Computed values

[PBEsol] YAgHfS4 (#74): cell volume = 631.3 Å³, number of formula units Z = 4
[PET-MAD-S 1.6 (machine-learned potential)] ordered In0.2Ga0.4Al0.4P (#160): cell volume (hexagonal axes) = 642.0 Å³, number of atoms in the cell = 30
[r2SCAN] Cs5AgTe2Se (Cccm): cell volume (Z = 4) = 1894 Å³
[PBEsol] OsSn2 (I4/mcm): cell volume = 233.6 Å³, number of atoms in the cell = 12
[r²SCAN+rVV10] MgAl2TeSe3 (#8): cell volume (14 atoms) = 373.0 Å³
[r2SCAN] Mg2MoN3 (C2/c): cell volume = 282.0 Å³, number of atoms in the cell = 24, volume per atom = 11.75 Å³
[PBEsol] NpPt2Ge2 (I4/mmm) (remark: not the ground state): cell volume (Z = 2) = 178.0 Å³
[r2SCAN] Ho3TaO7 (P1): cell volume (Z = 2) = 282.3 Å³
[r²SCAN+U] CsCrV2O7 (#13): cell volume (22 atoms) = 293.3 Å³
[PET-OMat-S (machine-learned potential)] Ag9Cu (#10): cell volume = 172.7 Å³, number of atoms in the cell = 10
[PBEsol] ScSe (#194): cell volume = 79.46 Å³, number of formula units Z = 2
[PBEsol] Fe7InCN (#216): cell volume (40 atoms) = 420.8 Å³